| Crystal | Symmetry | System | Theory | Remark | Result |
|---|---|---|---|---|---|
| Ag₂AlTe₃ | Cc, No. 9 | at 300 K | r2SCAN+rVV10 | metallic, and in good metals electrons carry most of the heat; the lattice part leaves out scattering by electrons, so may be too high | phonon thermal conductivity 1.3 W/m·K; κ_lat without phonon-isotope scattering 1.3 W/m·K; phonon thermal conductivity for a grain size of 100 nm 0.84 W/m·K; lattice thermal diffusivity 1.0 mm²/s; volumetric specific heat at constant volume 1.31 MJ/(m³ K); anharmonic linewidth/frequency (heat-capacity-weighted, %) 3.4 |
| AuSiP | R3m, No. 160 | at 600 K | r2SCAN meta-GGA | - | phonon thermal conductivity along the a axis 9.1 W/m·K; b-direction phonon thermal conductivity kph 9.1 W/m·K; lattice thermal conductivity along the c axis 11 W/m·K |
| Cr₂SnTeO₈ | Cmmm, No. 65 | at 600 K | r2SCAN+U | - | phonon thermal conductivity 15 W/m·K; κ_lat without phonon-isotope scattering 16 W/m·K; phonon thermal conductivity for a grain size of 100 nm 10 W/m·K; lattice thermal diffusivity 4.5 mm²/s; volumetric specific heat at constant volume 3.46 MJ/(m³ K); anharmonic linewidth/frequency (heat-capacity-weighted, %) 1.6 |
| LaBiAl₂O₆ | Imm2, No. 44 | at 300 K | r2SCAN meta-GGA | - | phonon thermal conductivity along the a axis 4.5 W/m·K; b-direction phonon thermal conductivity kph 4.0 W/m·K; lattice thermal conductivity along the c axis 4.4 W/m·K |
| YMgScS₄ | Imma, No. 74 | at 600 K | r2SCAN meta-GGA | - | phonon thermal conductivity along the a axis 3.8 W/m·K; b-direction phonon thermal conductivity kph 4.3 W/m·K; lattice thermal conductivity along the c axis 4.0 W/m·K |
| germanium(II) selenide | R3̄m, No. 166 | at 600 K | r2SCAN+rVV10 | - | phonon thermal conductivity 2.6 W/m·K; κ_lat without phonon-isotope scattering 2.6 W/m·K; phonon thermal conductivity for a grain size of 100 nm 2.1 W/m·K; lattice thermal diffusivity 1.5 mm²/s; volumetric specific heat at constant volume 1.73 MJ/(m³ K); anharmonic linewidth/frequency (heat-capacity-weighted, %) 3.7 |
| Sr₆Se₅S | C2/m, No. 12 | at 300 K | r2SCAN+rVV10 | - | phonon thermal conductivity along the a axis 9.5 W/m·K; b-direction phonon thermal conductivity kph 8.6 W/m·K; lattice thermal conductivity along the c axis 9.5 W/m·K |
| La4O4Se2S | Amm2 | at 600 K | r2SCAN meta-GGA | - | phonon thermal conductivity 2.1 W/m·K; κ_lat without phonon-isotope scattering 2.1 W/m·K; phonon thermal conductivity for a grain size of 100 nm 1.8 W/m·K; lattice thermal diffusivity 1.1 mm²/s; volumetric specific heat at constant volume 1.94 MJ/(m³ K); anharmonic linewidth/frequency (heat-capacity-weighted, %) 4.5 |
| CuAsSe | Pbcn, No. 60 | at 300 K | r2SCAN meta-GGA | - | phonon thermal conductivity along the a axis 3.7 W/m·K; b-direction phonon thermal conductivity kph 3.7 W/m·K; lattice thermal conductivity along the c axis 3.8 W/m·K |
| Rb₄PbO₄ | P1̄, No. 2 | at 300 K | r2SCAN meta-GGA | - | phonon thermal conductivity 0.82 W/m·K; κ_lat without phonon-isotope scattering 0.82 W/m·K; phonon thermal conductivity for a grain size of 100 nm 0.72 W/m·K; lattice thermal diffusivity 0.51 mm²/s; volumetric specific heat at constant volume 1.61 MJ/(m³ K); anharmonic linewidth/frequency (heat-capacity-weighted, %) 7.5 |
| CaGa₄O₇ | C2/c, No. 15 | at 600 K | r2SCAN meta-GGA | - | phonon thermal conductivity along the a axis 3.1 W/m·K; b-direction phonon thermal conductivity kph 3.1 W/m·K; lattice thermal conductivity along the c axis 4.6 W/m·K |
| Y₃ScS₆ | R3̄, No. 148 | at 600 K | r2SCAN meta-GGA | - | phonon thermal conductivity along the a axis 2.7 W/m·K; b-direction phonon thermal conductivity kph 2.7 W/m·K; lattice thermal conductivity along the c axis 2.3 W/m·K |